DFT results

crystal  space group  method  result
Rh3CuGa4  I4/mmm  r2SCAN  unit cell volume (16 atoms) 217.5 Å³; volume per atom 13.59 Å³
La₂MnPdO₆  P2₁/c  r2SCAN  unit cell volume (20 atoms) 250.8 Å³
YbTe  Fm-3m  r²SCAN+D3  unit cell volume (8 atoms) 241.0 Å³
Si₂Ge₃C  P3m1  r²SCAN+SOC  unit cell volume 108.4 Å³; number of atoms in the cell 6
CaLaMgTaO₆  Pc  r2SCAN  unit cell volume 246.6 Å³; number of atoms in the cell 20
Sr2FeWO6  P21/c  r²SCAN+U  unit cell volume (20 atoms) 253.4 Å³; volume per atom 12.67 Å³
D022 VNi₃  -  PBE  unit cell volume (8 atoms) 89.92 Å³; volume per atom 11.24 Å³
MoO₂  I4₁md  PBE  unit cell volume 270.0 Å³; number of formula units Z 8
ZnBeS₂  R3m  r2SCAN  unit cell volume (hexagonal axes, 12 atoms) 203.8 Å³; volume per atom 16.98 Å³
Na24Er7SbBr48  P-1  r²SCAN+rVV10  unit cell volume (Z = 1) 2269 Å³
Mg(ClO₄)₂·2H₂O  C2/m  r²SCAN+rVV10  unit cell volume (34 atoms) 362.8 Å³
rhombohedral KNbO₃  R3m  HSE06  unit cell volume (hexagonal axes, Z = 3) 194.5 Å³
C₁₁H₁₀O₂  P1̄  r²SCAN+rVV10  unit cell volume (46 atoms) 403.9 Å³
KNaF2  R-3m  CHGNet 0.3.0+D3(BJ) (machine-learned potential)  unit cell volume (hexagonal axes) 188.1 Å³; number of atoms in the cell 12
CaZr₄Zn₅  P4/mmm  r²SCAN+D3(BJ)  unit cell volume (Z = 1) 189.0 Å³
SrYZn₂Si₂  P3̄m1  PBEsol  unit cell volume 125.9 Å³; number of formula units Z 1
Ca₅Ag₂  C2/c  r2SCAN  unit cell volume 933.2 Å³; number of atoms in the cell 28
Ta₄RhIn  I422  HSE06  unit cell volume (Z = 2) 216.5 Å³; volume per atom 18.04 Å³
4H-ZnSe  -  PBEsol  unit cell volume 179.3 Å³; number of formula units Z 4; volume per atom 22.41 Å³
Ge₃MoO₆  P1̄  r²SCAN+U+rVV10  unit cell volume 296.6 Å³; number of atoms in the cell 20
Pa₂U₂Se₇  Imm2  r2SCAN  unit cell volume (22 atoms) 555.9 Å³
FeScF₈  Fm3̄m  r²SCAN+U  unit cell volume 498.0 Å³; number of formula units Z 4; volume per atom 12.45 Å³
ordered Zr₀.₅Ti₀.₅O₂  Pmmm  SevenNet-0 (machine-learned potential)  unit cell volume 144.7 Å³; number of atoms in the cell 12
WAs₂  C2/m  LDA  unit cell volume (Z = 4) 196.8 Å³